First-principles data

Task: estimate the DFT (r2SCAN) result for Hf2Ni12P7 (space group P-6).
Answer: cell volume V (Z = 1) 245.1 Å³ and volume per atom 11.67 Å³

Q: What does r²SCAN+U+rVV10 give for K4VCl6 (space group P4/mnc)?
A: The cell volume V (22 atoms) is 590.7 Å³ and the volume per atom is 26.85 Å³.